Computed values

Formula	Space group	Functional	Effective valence band density of states (300 K) [per cm³]	Energy offset ΔE to the next same-spin valence band [eV]	Energy spacing ΔE between the α- and β-spin valence-band tops [eV]
CaUGe2O7	C2	r2SCAN+U	8e+20	0.03	2.55
BaCo2Si2O7	C2/c	r2SCAN+U	4.7e+20	0.00	0.14